| compound | space group | system | theory | remark | result |
|---|---|---|---|---|---|
| non-crystalline B40O60 (at.%) | - | - | r2SCAN+rVV10 | a learned potential made the glass | harmonic vibrational heat capacity per unit mass at 100 K 0.360 J/g·K; harmonic vibrational heat capacity per unit mass at 150 K 0.507 J/g·K; harmonic vibrational heat capacity per unit mass at 200 K 0.647 J/g·K; harmonic vibrational heat capacity per unit mass at 250 K 0.776 J/g·K; harmonic vibrational heat capacity per unit mass at 300 K 0.892 J/g·K; harmonic vibrational heat capacity per unit mass at 400 K 1.09 J/g·K |
| MgGa6Al | P4/mmm | - | DFT (r2SCAN) | - | unscreened plasma frequency 7.10 eV; r.m.s. Fermi speed 10.6 ×10⁵ m/s; ρλ 10.7 ×10⁻¹⁶ Ω m²; minimum plasma energy ħω_p 6.70 eV; maximum plasma frequency 7.29 eV; ρ_0λ along the best axis 10.2 ×10⁻¹⁶ Ω m² |
| Sc2ZnB2 | Cmmm, #65 | - | DFT (r2SCAN) | - | volume-normalised absorption cross-section of a small spherical particle in water over 400–700 nm 16 μm²/μm³; volume-normalised absorption cross-section of a small spherical particle in water over 700–1350 nm 12 μm²/μm³ |
| SrRuTeO6 | P312, #149 | F substitutional on O (F(O)), substitution level 1/18 | mBJ | - | cell spin magnetic moment 5 μ_B; highest spin moment of any atom 1.439 μ_B |
| C10H12ClN3O | P-1, #2 | - | r2SCAN+rVV10 | - | m_e* (8° from [001]) 3.9 mₑ; effective mass of electrons at an angle of 13° to the crystallographic b axis 6.7 mₑ; electron effective mass at 11° from the normal to the bc plane 22 mₑ |
| W2Ru5SiB2 | P4/mbm, #127 | - | DFT (r2SCAN) | - | ⟨q_Bader⟩(W) 0.95 e; ⟨q_Bader⟩(Ru) -0.45 e; ⟨q_Bader⟩(Si) 0.75 e; ⟨q_Bader⟩(B) -0.21 e |
| RbAlSe2 | Fddd, #70 | - | DFT (r2SCAN) | - | band gap E_g neglecting spin-orbit coupling (r2SCAN) 3.21 eV |
| Sr2CoTiO6 | Fm-3m, #225 | - | r2SCAN+U | - | energy separation to the next valence band of the same spin 0.00 eV |